Calculated properties

When calcium hafnium sulfide (Ca6HfS8) (Fm-3m) is calculated with DFT-LDA, the volume is 23 Å³/atom.